Simulation summary

α-Ag3VO4, structure relaxed at the r²SCAN level by HSE06 with spin-orbit coupling → calculated band gap 2.0 eV
HoAgTe2 (P-42_1m), n-type carriers by HSE → Seebeck coefficient at 600 K (doping 1e+18 per cm³) -600 μV/K, Seebeck coefficient at 600 K (doping 1e+19 per cm³) -403 μV/K, Seebeck coefficient at 600 K (doping 1e+20 per cm³) -218 μV/K, Seebeck coefficient at 600 K (doping 1e+21 per cm³) -90 μV/K
SrLa3Ru (Pm-3m) by r²SCAN → mean Bader basin volume (Sr) 30.0 Å³, mean Bader basin volume (La) 40.5 Å³, mean Bader basin volume (Ru) 35.2 Å³
ordered YAgTe1.5Se0.5 (Cm) by r2SCAN+rVV10 → field gradient Vzz (Ag) 4.91 ×10²¹ V/m², field gradient's asymmetry (Ag) 0.27, field gradient Vzz (Se) 9.66 ×10²¹ V/m², field gradient's asymmetry (Se) 0.56